DFT results

With DFT-HSE06, we obtain for Re at the Cu position (Re_{Cu}) (site 2 of 2) in kesterite-type Cu2ZnGeTe4 (1/8 substitution) a calculated gap between filled and empty levels of 0.000 eV.

With GAM, we obtain for K2FeGeTe4 in I-42m a calculated gap between filled and empty levels of 0.110 eV.